Calculated properties

[r2SCAN+U] CuCo2(AsO4)2 in P-1: isochoric specific heat at 298 K = 0.519 J/(g K)
[r2SCAN+rVV10] Ba3AlSb3 in Cmce: isochoric specific heat at 298 K = 0.210 J/(g K)
[r2SCAN] YHfSbO6 in P-31c: isochoric specific heat at 298 K = 0.351 J/(g K)
[r2SCAN+rVV10] K2IBr in R-3m: isochoric specific heat at 298 K = 0.344 J/(g K)
[r2SCAN] MgSi(BO3)2 in R-3: isochoric specific heat at 298 K = 0.810 J/(g K)
[r2SCAN+rVV10] K2Sc2NpS6 in C2/m: isochoric specific heat at 298 K = 0.423 J/(g K)
[r2SCAN+rVV10] Ba2ZnHfS5 in Cmc21: isochoric specific heat at 298 K = 0.307 J/(g K)
[r2SCAN+U] CaMoSiO5 in C2/c: isochoric specific heat at 298 K = 0.581 J/(g K)